PBEsol gives B1 Pd4 (R-3m) a ΔE_f of -0.14 eV/atom.